Simulation summary

## VS2 [P63mc, #186]
rVV10 results
remark: not the ground state; doubtful
lowest ω_opt(Γ) (< 0 if imaginary): 29.51 cm-1

## Ca2FeMoO6 [P21/c, #14]
r2SCAN results
formation enthalpy: -2.58 eV/atom

## Ag5PSe4Br2 [Amm2, #38]
r2SCAN+rVV10 results
energy separation between the two highest valence bands: 0.08 eV

## K2CeMgSe4 [P2/m, #10]
r2SCAN+rVV10 shifted to the HSE06 gap results
theoretical onset–gap separation (E_onset − E_gap): 0.42 eV
direct absorption onset at α = 10 μm⁻¹: 2.42 eV
direct absorption coefficient at 589 nm: 0.00 per μm
theoretical maximum power conversion efficiency of a 0.5 μm thick solar cell from direct absorption: 14.0 %